Calculated properties

* Hg₂CdZnSe₄ (I4̄2m): r2SCAN+rVV10 volume of the unit cell (16 atoms) 432.3 Å³, volume per atom 27.02 Å³
* Cs₂SnS₂O₈ (R3̄m): GGA-PBEsol volume of the unit cell (hexagonal axes) 637.7 Å³, number of formula units Z 3
* Eu₂Pt₂Al₅Ga (Amm2): GGA-PBEsol volume of the unit cell 388.2 Å³, number of formula units Z 2, volume per atom 19.41 Å³
* AgY₂Ge₂ (P4/mbm): PET-OMAD-S (machine-learned potential) volume of the unit cell 209.4 Å³, number of formula units Z 2
* VMn (Pm3̄m): GGA-PBEsol volume of the unit cell (2 atoms) 22.83 Å³
* Cr₃N (P6₃22): MACE-MPA-0 (machine-learned potential) volume of the unit cell 81.18 Å³, number of formula units Z 2
* DyCoGa₄Si (P4/mmm): r2SCAN meta-GGA volume of the unit cell (7 atoms) 116.4 Å³
* AlInB₆N₈ (Cm): GGA-PBEsol volume of the unit cell (32 atoms) 259.4 Å³
* FrInS₂ (C2/c): HSE06 hybrid DFT (remark: doubtful: it relaxed to a cell whose proportions differ from the given one's by over 8%) volume of the unit cell 603.0 Å³, number of atoms in the cell 16
* ordered CdSe₀.₅Te₀.₅ (P6̄m2): WC volume of the unit cell 99.55 Å³, number of atoms in the cell 4
* Ga₆N₅P (Cm): PET-OMat-S (machine-learned potential) volume of the unit cell 313.2 Å³, number of formula units Z 2, volume per atom 13.05 Å³
* Mg₅Y (Cmmm): BEEF-vdW volume of the unit cell 294.5 Å³, number of atoms in the cell 12
* Cd2MgS2Te (I-4m2): GGA-PBEsol volume of the unit cell 321.2 Å³, number of atoms in the cell 12
* MgZnF4 (Cmmm): GGA-PBE volume of the unit cell 141.3 Å³, number of formula units Z 2
* K2CuGa3Se6 (C2/c): vdW-DF2 volume of the unit cell 2791 Å³, number of atoms in the cell 96
* Y3ReO7 (C2221): r2SCAN meta-GGA volume of the unit cell (Z = 4) 579.0 Å³